r2SCAN with HSE06 band edges run on Ru on AlSb(110) (remark: this method failed a lab check: a barrier's change between two contacts on one III–V crystal; this method failed a lab check: a barrier's change between two nitrides or other such compounds on Si or Ge) finished: electron barrier = 0.63 eV, hole barrier = 0.94 eV
r2SCAN+rVV10 with HSE06 band edges run on CuZn(110) on top of Al₂O₃(11−20) (corundum type) finished: electron barrier = 3.36 eV
r2SCAN+rVV10 with HSE06 band edges run on Fm-3m Cu(111) on R-3 MgPSe3(0001) (remark: this method failed a lab check: a barrier's change between two metals on one substrate) finished: electron barrier = 1.51 eV, hole barrier = 1.49 eV
r²SCAN run on interfacial Cl interstitial, MoSi₂(110) on Si(111), 1.95×10¹⁴ per cm² (remark: another sort of site lies lower; a nearly equal site gives another shift; a lone dopant may differ; an idealized interface; this method failed its lab check) finished: electron barrier = 0.40 eV, hole barrier = 0.38 eV
r2SCAN with HSE06 band edges run on AuAl2 on 6H-SiC(000-1) (remark: this method failed its lab check) finished: electron barrier = 2.00 eV, hole barrier = 0.91 eV
r2SCAN+rVV10 with HSE06 band edges run on orthorhombic Nb₃B₄(001)/orthorhombic LaScO₃(001) stack (remark: this method failed a lab check: a barrier's change between two metals on one substrate) finished: electron barrier = 1.65 eV, hole barrier = 4.19 eV
r²SCAN run on Al substituting for Si at the NiSi(100)/Si(111) interface, 1.3×10¹⁴ per cm² (remark: an idealized interface; this method failed its lab check) finished: electron barrier = 0.32 eV, hole barrier = 0.45 eV
r2SCAN+rVV10 with HSE06 band edges run on monolayer ZrSe2 on 1T-TaS2 (remark: this method failed a lab check: a barrier's change between two contacts, against spectra) finished: electron barrier = 0.373 eV, hole barrier = 0.67 eV
r2SCAN with HSE06 band edges run on HfW₂ on top of 4H-SiC(000-1) (remark: this method failed its lab check) finished: electron barrier = 1.51 eV, hole barrier = 1.63 eV
r2SCAN+rVV10 with HSE06 band edges run on Cu(111) on top of wurtzite-structured ZnO(11−20) finished: electron barrier = 0.36 eV [lab value: Cu on ZnO: Schottky barrier for electrons 0.45 eV (300 K, vacuum cleaved, I-V)]
r2SCAN with HSE06 band edges run on Hf5Si3 on Si(111), with segregated Ga (remark: this method failed its lab check) finished: electron barrier = 0.50 eV, hole barrier = 0.62 eV
r2SCAN with HSE06 band edges run on In on CdS(10-10) (remark: this method failed a lab check: a barrier's change between two contacts on one III–V crystal; this method failed a lab check: a barrier's change between two nitrides or other such compounds on Si or Ge) finished: electron barrier = 0.0512 eV, hole barrier = 2.11 eV
r2SCAN+rVV10 with HSE06 band edges run on hexagonal Ru(10-10)/trigonal Ag₂BaS₂(10-11) stack (remark: this method failed a lab check: a barrier's change between two metals on one substrate) finished: electron barrier = -0.0823 eV, hole barrier = 2.07 eV
r2SCAN+rVV10 with HSE06 band edges run on hexagonal Hf₂S(0001)/orthorhombic SrZrO₃(001) stack (remark: this method failed a lab check: a barrier's change between two metals on one substrate) finished: electron barrier = 0.38 eV, hole barrier = 4.93 eV
r2SCAN+rVV10 with HSE06 band edges run on fcc Cu(111)/paraelectric BaAl₂O₄(0001) stack (remark: this method failed a lab check: a barrier's change between two metals on one substrate) finished: electron barrier = 2.21 eV, hole barrier = 3.42 eV
r2SCAN with HSE06 band edges run on ScAg on top of InGaAs₂(110) (remark: this method failed its lab check) finished: electron barrier = -0.15 eV, hole barrier = 0.67 eV